With r2SCAN+rVV10, we obtain for C30H22Co2N4O10 (P-1) a number of electrons in occupied 2p states per C atom of 2.5, an occupied C 2p band center relative to the valence band maximum of -5.74 eV, a number of electrons in occupied 2p states per O atom of 4.8 and an occupied O 2p band center relative to the valence band maximum of -4.38 eV.
Calculations on electrons in the conduction band of TaAg$_3$Te$_2$Se$_2$ (Cmm2) with r2SCAN+SOC yield a S (900 K, doping 1e+18 cm⁻³) of -725 uV/K, a S (900 K, doping 1e+19 cm⁻³) of -530 uV/K, a S (900 K, doping 1e+20 cm⁻³) of -332 uV/K and a S (900 K, doping 1e+21 cm⁻³) of -139 uV/K.
Calculations on Heusler AlRu$_2$Nb with PBEsol+DMFT yield a largest long-lived d-shell local moment in the paramagnetic state of 0.043 Bohr magnetons and a maximum equal-time d-shell moment of 1.649 Bohr magnetons.
With r2SCAN, we obtain for a chemically disordered alloy of SrN$_{1.5}$O$_{0.5}$ (I4/mmm) an average O–O nearest-neighbor distance of 1.50 Å, an average first-neighbour O–N interatomic distance of 1.46 Å and an average N–N nearest-neighbor distance of 1.21 Å.
Calculations on FeCuPr$_2$O$_6$ (P2$_1$/c) (gap: HSE06, wavelength: 589, thickness: 30) with r2SCAN+U with independent particles and HSE06's gap yield a variation of the optical absorption onset with polarisation of 0.01 eV, an absorption coefficient at 589 nm of 64.32 per μm, a theoretical maximum solar cell efficiency for a film 30 nm thick of 15.4 % and an IPA optical dielectric constant of 8.00.
Calculations on Th2CuAu3 (P6/mmm) with r2SCAN yield a net magnetic moment μ of 0.0 μ_B/atom.
With r2SCAN, we obtain for Ba3(PSe4)(PO4) (P-1) a ΔE$_{hull}$ of 0.0 meV/atom, a cohesive energy per atom of 4.87 eV/atom and a density of 4.72 g/cm3.
With HSE06, we obtain for AgB$_3$O$_5$ (Pna2$_1$) a computed E$_g$^dir of 4.10 eV and a bandgap calculated with spin–orbit coupling (SOC) of 3.96 eV.
Calculations on Rb3UNp3S8 (R-3m) with r2SCAN+rVV10 shifted to the HSE06 gap yield a computed absorption onset energy minus bandgap of 0.00 eV, a direct-transition absorption onset at α = 10 × 10⁴ cm⁻¹ of 1.75 eV, a direct absorption coefficient at 589 nm of 15 per μm and a theoretical maximum power conversion efficiency of a 0.5 μm thick solar cell from direct absorption of 32.9 %.
Calculations on UCm6O12 (R-3) with HSE06 yield a computed energy gap of 2.6 eV.
Calculations on the (21-30) surface of Zr2AlN (P63/mmc) with r2SCAN yield a WF of 3.1 eV.
With r2SCAN+U, we obtain for TiIn$_2$FeO$_6$ (P1) a maximum spin moment within an atomic sphere of 3.38 Bohr magnetons.
With r2SCAN, we obtain for Ni15ZnSn4 (P4/mmm) an electronic DOS at the Fermi energy of 0.62 per eV per atom.
Calculations on cubic ZrRu(110) on top of cubic BP(110) with r2SCAN+rVV10 yield a d$_{min}$ (film–substrate) of 2.28 Å and a dipole potential step across the interface of -0.59 eV.
Calculations on Mg$_2$Ge$_3$O$_8$ (R$\bar{3}$m) with r2SCAN yield an incompressibility of 149 GPa.
Calculations on Ga$_8$Zn (I4/mmm) with r2SCAN yield a number of electrons in occupied 3d states per Zn atom of 10, an occupied Zn 3d band center relative to the Fermi level of -7.70 eV, a number of electrons in occupied 4s states per Ga atom of 1.2, an occupied Ga 4s band center relative to the Fermi level of -5.41 eV, a number of electrons in occupied 4p states per Ga atom of 1.9 and an occupied Ga 4p band center relative to the Fermi level of -4.36 eV.